Calculated properties

an amorphous solid of 10.0% As, 32.5% Ge, 57.5% Se by atoms by r2SCAN+rVV10 (remark: a learned potential made the glass) → electronic dielectric constant 7.67, static dielectric constant 12.3